DFT results

CsPrTiSe4 (P21/m) / r²SCAN+rVV10 / unit cell volume 449.5 Å³ / number of atoms in the cell 14
LaSbN2 (C2/c, #15) / r²SCAN+rVV10 / unit cell volume 271.4 Å³ / number of formula units Z 4
K5SnAs3 (P2_1/c, #14) / PET-OMat-S (machine-learned potential) / unit cell volume (Z = 4) 1217 Å³ / volume per atom 33.81 Å³
HgBeO2 (P4_2/mmc, #131) / r²SCAN+rVV10 / unit cell volume 95.28 Å³ / number of formula units Z 2
MgCoGaO4 (Imma, #74) / r²SCAN / unit cell volume 270.4 Å³ / number of formula units Z 4 / volume per atom 9.657 Å³
YAgSe2 (P3m1, #156) / PET-MAD-S 1.6+D3(BJ) (machine-learned potential) / unit cell volume 103.7 Å³ / number of atoms in the cell 4
TaVN2 (P3m1, #156) / GGA-PBE / unit cell volume (Z = 1) 47.81 Å³
BaTa2O6 (P4/mmm) / r²SCAN / unit cell volume 127.2 Å³ / number of atoms in the cell 9 / volume per atom 14.13 Å³
YNbPd2Se5 (Pmm2, #25) / r²SCAN+rVV10 / unit cell volume (Z = 8) 1606 Å³
Fr4AgBr3 (Cmmm, #65) / r²SCAN+SOC / unit cell volume 845.4 Å³ / number of atoms in the cell 16
RbAgZn (P4/nmm, #129) / GGA-PBE / unit cell volume (6 atoms) 195.4 Å³
Y6AuAg5 (P2/m) / PET-OMat-S (machine-learned potential) / unit cell volume (12 atoms) 288.4 Å³ / volume per atom 24.03 Å³
potassium difluorophosphate (KPO2F2) (P2_1/m, #11) / GGA-PBE / unit cell volume 217.6 Å³ / number of formula units Z 2 / volume per atom 18.13 Å³
Li5Si2B12 (P2_1/m, #11) / r²SCAN / unit cell volume 801.8 Å³ / number of formula units Z 4
Cs2N2F (C2/m, #12) / r²SCAN+rVV10 / unit cell volume (Z = 2) 249.7 Å³
Ca3PbSe4 (I4/mmm, #139) / r²SCAN+rVV10 / unit cell volume (Z = 6) 1281 Å³ / volume per atom 26.69 Å³
Mg4PdCu2 (R-3m, #166) / r²SCAN / unit cell volume (hexagonal axes, Z = 3) 361.6 Å³
Sc3Sn2 (P4/mbm, #127) / r²SCAN / unit cell volume (10 atoms) 238.4 Å³
La3Cd2Sn4 (C2/m, #12) / r²SCAN / unit cell volume (Z = 2) 526.6 Å³
La3Cu3P4 (I-43d, #220) / r²SCAN / unit cell volume 789.2 Å³ / number of atoms in the cell 40 / volume per atom 19.73 Å³
elemental bromine (Br) (I4/mmm, #139) / r²SCAN+rVV10 / unit cell volume (2 atoms) 56.21 Å³ / volume per atom 28.10 Å³
lithium hexafluorostannate (Li2SnF6) (P-31m, #162) / LDA / unit cell volume 91.28 Å³ / number of atoms in the cell 9 / volume per atom 10.14 Å³
manganese monoselenide (MnSe) (P6_3/mmc, #194) / GGA-PBEsol (remark: not the ground state) / unit cell volume (4 atoms) 69.99 Å³
CsK3SSe (R3m, #160) / GGA-PBEsol / unit cell volume (hexagonal axes) 677.5 Å³ / number of atoms in the cell 18